{"compound": "Ca2PtO4", "space_group": "Pbam", "method": "r²SCAN", "band center of the strongest IR absorption [1/cm]": 459, "infrared intensity I_IR of the strongest IR-active phonon [km/mol]": 1449, "summed IR intensity ΣI_IR [km/mol]": 4173, "maximum polar-mode LO frequency ω_LO [1/cm]": 630}